First-principles data

[r2SCAN meta-GGA] Sc3As2S (Immm), at 15 GPa: softest optical mode frequency at q = 0 (negative if unstable) = 121.5 cm^-1
[rigid-ion Morse (force field)] SiGeO4 (P1), P = 2 GPa: softest optical mode frequency at q = 0 (negative if unstable) = 73.34 cm^-1
[r2SCAN meta-GGA] ScCo2Hf (Fm-3m): softest optical mode frequency at q = 0 (negative if unstable) = 170.0 cm^-1
[MACE-MPA-0 (machine-learned potential)] RbCeS2 (R-3m): softest optical mode frequency at q = 0 (negative if unstable) = 65.10 cm^-1
[DFT (PBEsol)] Sr3Ca3Pt3Ag2Au (C2), (100) plane strained biaxially by +1.2%: softest optical mode frequency at q = 0 (negative if unstable) = 50.45 cm^-1
[HSE06 hybrid DFT] rock-salt ScS (Fm-3m), +3.6% uniaxial strain along [110], other dimensions held: softest optical mode frequency at q = 0 (negative if unstable) = 290.3 cm^-1
[DFT (PBEsol)] fluorite-type AuIn2, ε_[110] = -0.75%, uniaxial: softest optical mode frequency at q = 0 (negative if unstable) = 114.8 cm^-1
[SevenNet-l3i5 (machine-learned potential)] SrTaNO2 (P4mm): softest optical mode frequency at q = 0 (negative if unstable) = 94.42 cm^-1
[MACE-MPA-0 (machine-learned potential)] SrCaAg2Au2Si4 (C222), at the lattice parameters of SrCaAg2Cu2Si4: softest optical mode frequency at q = 0 (negative if unstable) = 64.03 cm^-1
[r2SCAN+D3(BJ)] cubic mercury difluoride: softest optical mode frequency at q = 0 (negative if unstable) = 204.9 cm^-1
[PET-OMat-S (machine-learned potential)] Mn2Fe3Al (P4/mmm): softest optical mode frequency at q = 0 (negative if unstable) = 150.0 cm^-1
[DFT (PBEsol)] LiCo2IO6 (R3): softest optical mode frequency at q = 0 (negative if unstable) = 176.0 cm^-1